DFT results

We ran DFT (r2SCAN) on Bi1 O6 Te1 Ti1 (P-31c) and found that its formation energy is -1.80 eV per atom. When Ba2Fe2O5 (Imma) is calculated with r2SCAN+U, the formation energy is -2.34 eV per atom. When Ir3 Nb1 O12 Rb2 (C2) is calculated with DFT (r2SCAN), the formation energy is -1.41 eV per atom. When H4 Ti3 (Fd-3m) is calculated with DFT (r2SCAN), the formation energy is -0.44 eV per atom.